When Ni$_{3}$Ba$_{2}$N$_{2}$ [Aea2] is calculated with r2SCAN+DMFT at 600 K with no U on the anions, the DMFT optical conductivity integrated up to 0.5 eV, normalized to the band-structure value is 86 %, the visible light transmittance of a 10 nm metal film (DMFT) is 57 %, the solar absorptance α$_{s}$ of a planar surface (DMFT) is 65.4 %, the DMFT absorption coefficient at 5000 nm is 20.5 per μm, the R(5000 nm) from DMFT is 74 % and the paramagnetic gap from the DMFT optics calculation is 0.0 eV.